DFT results

r²SCAN gives In3Ga3P2Sb2As2 [C2] an average bond length from Sb to its 4 closest atoms of 2.702 angstrom and an average bond length from As to its 4 closest atoms of 2.552 angstrom.